Simulation summary

* Sc2TeS in R3m: HSE06 calculated fundamental gap including spin–orbit effects 0.00 eV
* La2TaNbN5 in Cmc21: HSE06 calculated fundamental gap including spin–orbit effects 0.00 eV
* AgMnTaS4 in Imma: r²SCAN calculated fundamental gap including spin–orbit effects 0.00 eV
* Ca3LaIr in C2/m: r²SCAN calculated fundamental gap including spin–orbit effects 0.00 eV
* Sr7Sn3N2 in Cmmm: HSE06 calculated fundamental gap including spin–orbit effects 0.00 eV
* Ba4RhI3 in P2/c: r2SCAN+rVV10 calculated fundamental gap including spin–orbit effects 0.00 eV
* MgHf4Zn in P4/mmm: r²SCAN calculated fundamental gap including spin–orbit effects 0.00 eV
* PtAgSn2 in P-3m1: r²SCAN calculated fundamental gap including spin–orbit effects 0.00 eV
* GaMo3Te3 in P63/m: HSE06 calculated fundamental gap including spin–orbit effects 0.00 eV
* Pd7SnSi2 in I4/mmm: r²SCAN calculated fundamental gap including spin–orbit effects 0.00 eV
* Zr4SnTe5 in C2/m: HSE06 calculated fundamental gap including spin–orbit effects 0.00 eV
* HfW2Fe9 in R-3m: r²SCAN calculated fundamental gap including spin–orbit effects 0.00 eV
* TaNi4Rh in F-43m: r²SCAN calculated fundamental gap including spin–orbit effects 0.00 eV
* Y2AgAu3Ga4 in P-4m2: r²SCAN calculated fundamental gap including spin–orbit effects 0.00 eV
* ErAgSn in P63mc: r²SCAN (remark: 4f levels left out) calculated fundamental gap including spin–orbit effects 0.00 eV
* Y2AuS in Cmcm: r²SCAN calculated fundamental gap including spin–orbit effects 0.00 eV
* Nb2Pd2Pt in Immm: r²SCAN calculated fundamental gap including spin–orbit effects 0.00 eV
* antiperovskite Ba3SnO in Pm-3m: HSE06 calculated fundamental gap including spin–orbit effects 0.00 eV
* Zn(GaxRh1−x)2O4 (x = 0.25) in Fd-3m, statistically disordered mixed crystal: HSE06 calculated fundamental gap including spin–orbit effects 3.20 eV
* MgTa6C3S6 in C2/m: HSE06 calculated fundamental gap including spin–orbit effects 0.00 eV
* CuAuAl in C2/m: r²SCAN calculated fundamental gap including spin–orbit effects 0.00 eV
* V2RuIr in Amm2: r²SCAN calculated fundamental gap including spin–orbit effects 0.00 eV
* Ba3Cu2Sn7 in Cmmm: r²SCAN calculated fundamental gap including spin–orbit effects 0.00 eV
* Ni3Rh2Pt3 in Immm: r²SCAN calculated fundamental gap including spin–orbit effects 0.00 eV
* InSn2Sb in I-42d: HSE06 calculated fundamental gap including spin–orbit effects 0.00 eV
* ScNiPtGa in P-3m1: r²SCAN calculated fundamental gap including spin–orbit effects 0.00 eV
* GaSnSe2 in I4/mcm: HSE06 calculated fundamental gap including spin–orbit effects 0.00 eV
* L21 Fe2TaAl: HSE06 calculated fundamental gap including spin–orbit effects 1.57 eV, calculated direct gap E_g,dir with spin-orbit coupling included 1.57 eV
* RhPt2 in Immm: r²SCAN calculated fundamental gap including spin–orbit effects 0.00 eV
* CrRu3Ir12 in P4/mmm: r²SCAN calculated fundamental gap including spin–orbit effects 0.00 eV
* Pd3PtAs2 in Cmc21: HSE06 calculated fundamental gap including spin–orbit effects 0.00 eV
* Y5Mg4Hf in P4/mmm: r²SCAN calculated fundamental gap including spin–orbit effects 0.00 eV